Computed values

* BaSr4Ta4O15 (P3m1): r2SCAN unit-cell volume 327.8 Å³, number of atoms in the cell 24, volume per atom 13.66 Å³